Simulation summary

| formula | space group | method | result |
|---|---|---|---|
| BaAuSn3 | I4mm | r2SCAN meta-GGA | resistivity ρ_a at T = 300 K 14 micro-ohm cm; ρ_c(300 K) 79 micro-ohm cm |
| Sc5Sb4Te | I4/m | PBEsol with spin–orbit coupling | resistivity ρ_a at T = 300 K 20 micro-ohm cm; ρ_c(300 K) 19 micro-ohm cm |
| Nb5N6 | P6_3/mcm | r2SCAN meta-GGA | resistivity ρ_a at T = 300 K 160 micro-ohm cm; ρ_c(300 K) 140 micro-ohm cm |
| Mg3Pd | P6_3cm | r2SCAN meta-GGA | resistivity ρ_a at T = 300 K 13 micro-ohm cm; ρ_c(300 K) 13 micro-ohm cm |
| BaAl2Si2 | Cmcm | r2SCAN meta-GGA | resistivity ρ_a at T = 300 K 54 micro-ohm cm; electrical resistivity along the b axis at 300 K 47 micro-ohm cm; ρ_c(300 K) 110 micro-ohm cm |
| Pd6Sn2As | P-62m | r2SCAN meta-GGA | resistivity ρ_a at T = 300 K 16 micro-ohm cm; ρ_c(300 K) 16 micro-ohm cm |